compound, symmetry, theory, result
InAl2, I4/mmm, PBEsol, cell volume V (6 atoms) 116.5 Å³
Ca3Bi2Ti3O12, Ia-3d, r2SCAN, cell volume V 2254 Å³; number of atoms in the cell 160
Ti2Ru, Cmcm, r2SCAN, cell volume V 182.2 Å³; number of formula units Z 4
Fe3IrSi4, R3, PET-OMat-S (machine-learned potential), "cell volume V (hexagonal axes, 24 atoms) 281.5 Å³"
LaCo4B, P6/mmm, r2SCAN, cell volume V 156.0 Å³; number of formula units Z 2
K3PaTe8, I-42m, r²SCAN+rVV10, cell volume V (24 atoms) 945.6 Å³
TlIrSe2, R-3m, r2SCAN, "cell volume V (hexagonal axes, Z = 3) 278.2 Å³"
GaVO4, P2/c, HSE06, cell volume V (12 atoms) 114.8 Å³
1T-HfTe2, P-3m1, r²SCAN+D3(BJ), cell volume V 92.06 Å³; number of atoms in the cell 3
MgMn2F6, P42/mnm, r²SCAN+U, cell volume V (Z = 2) 222.8 Å³
Hf2V3Mo2, C2/m, PBEsol, cell volume V (Z = 2) 219.6 Å³
TiW2NiSi4, Pm, r2SCAN, cell volume V 109.1 Å³; number of formula units Z 1
Nb4W5, P-3m1, r²SCAN+SOC, cell volume V (9 atoms) 150.5 Å³
ordered Rb0.25K0.75CuO, Imm2, r²SCAN+D4, cell volume V (24 atoms) 518.5 Å³; volume per atom 21.60 Å³
In3GaSb4, P-43m, PET-OMAD-S (machine-learned potential), cell volume V 263.9 Å³; number of formula units Z 1
ordered Ta0.5Nb0.5W2, C2/m, r2SCAN, cell volume V (12 atoms) 198.5 Å³
YbB12, Fm-3m, PBEsol, cell volume V (Z = 4) 410.5 Å³
Sr3Al2Si3, Cmcm, r2SCAN, cell volume V 823.7 Å³; number of atoms in the cell 32; volume per atom 25.74 Å³
alpha-WO3, P4/ncc, AM05, cell volume V 214.7 Å³; number of atoms in the cell 16
WCo2Ni, I4/mmm, r²SCAN+rVV10, cell volume V (Z = 2) 90.54 Å³
ScSCl, Pmmn, rVV10, cell volume V (6 atoms) 139.2 Å³
BaSrCoNiO5, Pmmm, SevenNet-l3i5 (machine-learned potential), cell volume V (Z = 1) 120.5 Å³; volume per atom 13.39 Å³
Cs2Te2S, Cc, r²SCAN+rVV10, cell volume V (20 atoms) 806.2 Å³
Mn9O10, Cm, r²SCAN+U, cell volume V 479.2 Å³; number of formula units Z 2